Simulation summary

Task: estimate the PBEsol result for ordered Hg0.5Zn0.5SiP2 [I-4, tetragonal].
Answer: conventional cell volume (16 atoms) 316.0 Å³ and volume per atom 19.75 Å³

Q: What does SevenNet-0 (machine-learned potential) give for AgRh2Fe [P4/mmm, tetragonal] (remark: not the ground state; doubtful: it relaxed to a cell whose proportions differ from the given one's by over 8%)?
A: The conventional cell volume is 60.38 Å³ and the number of atoms in the cell is 4.

Task: estimate the r2SCAN+rVV10 result for Pt2SnS2Se4 [C2/m, monoclinic].
Answer: conventional cell volume 399.2 Å³, number of atoms in the cell 18 and volume per atom 22.18 Å³

Q: What does PBE give for B1 lithium bromide?
A: The conventional cell volume is 169.4 Å³, the number of atoms in the cell is 8 and the volume per atom is 21.18 Å³.